Within r2SCAN, BaAuZnGe₂ (I4̄m2) (remark: metallic, and in good metals electrons carry most of the heat) is found to have a longitudinal acoustic velocity of 3.60 km s⁻¹ and a minimum lattice thermal conductivity κ_min of 0.52 W/mK.